DFT results

| Crystal | Space group | Functional | ⟨q_Bader⟩(La) [e] | ⟨q_Bader⟩(Rh) [e] | ⟨q_Bader⟩(As) [e] |
|---|---|---|---|---|---|
| As₂LaRh | #63 | r2SCAN meta-GGA | 1.62 | -0.51 | -0.55 |